When LaRhO3 [Imma] is calculated with HSE06, the calculated band gap is 2.08 eV. When LaRhO3 (Pnma) is measured, the band gap is 1.6 eV.

When Mg$_6$RhAu$_5$ [Cmmm, No. 65] is calculated with r2SCAN, the states at the Fermi level per eV per atom of its element (Rh 4d) is 0.64 and the states at the Fermi level per eV per atom of its element (Au 5d) is 0.054.